Simulation summary

| Compound | Space group | Theory | R(450 nm) [%] | R(550 nm) [%] | R(633 nm) [%] | R(650 nm) [%] |
|---|---|---|---|---|---|---|
| La2NiIr | Amm2 | DFT-r2SCAN | 55 | 59 | 58 | 58 |